At the DFT-PBEsol level, FePt5Zn4 (P4/mmm, tetragonal) shows a unit cell volume (10 atoms) of 138.7 Å³.

At the vdW-DF level, Zn3CdO4 (P-43m) shows a unit cell volume of 111.9 Å³ and a number of formula units Z of 1.